We ran r²SCAN on an Er$_{3}$Si$_{5}$/Si (110) Schottky contact, with interfacial Ga and found that its interface energy is 0.55 J/m².
When O3-type NaCrS$_{2}$ is calculated with r²SCAN, the rms displacement at 298 K (Na, c) is 0.111 Å, the rms displacement at 298 K (Na, perpendicular to c) is 0.120 Å, the rms displacement at 298 K (Cr, c) is 0.081 Å, the rms displacement at 298 K (Cr, perpendicular to c) is 0.070 Å, the rms displacement at 298 K (S, c) is 0.084 Å and the rms displacement at 298 K (S, perpendicular to c) is 0.079 Å.